DFT results

compound; symmetry; theory; slope of Eg versus pressure [meV/GPa]; calculated change in band gap per unit volumetric strain [eV]; calculated change in the smallest direct energy gap per unit volumetric strain [eV]; bulk modulus B [GPa]
SrY₂PdO₆; P2₁/c; DFT-r2SCAN; 11.5; -1.27; -2.44; 110
Na₂SiO₃; Cmc2₁; DFT-r2SCAN; 72.8; -5.01; -5.53; 68.8